{"compound": "Zr4AsN2S", "space_group": "No. 187", "method": "PET-OMat-S (machine-learned potential)", "bulk modulus [GPa]": 165}
{"compound": "Y6CoSb2", "space_group": "No. 189", "method": "r2SCAN+rVV10", "shear modulus of elasticity [GPa]": 32.0, "Young's modulus E [GPa]": 82.4, "Poisson ratio": 0.29, "ρ_calc [g cm⁻³]": 5.75, "bulk modulus under hydrostatic loading [GPa]": 64.2, "elastic anisotropy (universal index)": 0.75}
{"compound": "KHgF3 (100)/SnF4 (001) interface", "method": "r2SCAN+rVV10 with HSE06 band edges", "valence-band edge of KHgF3 above that of SnF4 [eV]": 4.89, "conduction-band edge of KHgF3 above that of SnF4 [eV]": 1.51}
{"compound": "SrRuTeO6", "space_group": "No. 149", "system": "-2.25% biaxial strain in the (0001) plane", "method": "mTASK", "largest local spin magnetic moment μ_spin [Bohr magnetons]": 1.598}
{"compound": "amorphous 92.5HfO2-7.5Y2O3 (mol%)", "method": "r2SCAN+rVV10", "remark": "a learned potential made the glass", "volumetric mass density [g cm⁻³]": 9.034, "elastic modulus [GPa]": 147.300, "⟨CN_cation⟩": 6.448, "bond length averaged over all bonds [Å]": 2.135, "per-atom formation energy [eV atom⁻¹]": -3.758}
{"compound": "BiSc(BO3)2", "space_group": "No. 148", "method": "r2SCAN with HSE06 band edges", "p-type pinning energy E_pin(p) − E_VBM [eV]": 0.78}
{"compound": "Ba2CoSbO6", "space_group": "No. 139", "method": "r2SCAN+U", "mean force-constant self-term for Ba [N/m]": 125, "mean force-constant self-term for Co [N/m]": 193, "mean force-constant self-term for Sb [N/m]": 515, "mean force-constant self-term for O [N/m]": 159}
{"compound": "LaCuOS (001)/SrBi2Ta2O9 (100) interface", "method": "r2SCAN+rVV10 with HSE06 band edges", "valence-band edge of LaCuOS above that of SrBi2Ta2O9 [eV]": 2.53, "conduction-band edge of LaCuOS above that of SrBi2Ta2O9 [eV]": 1.65}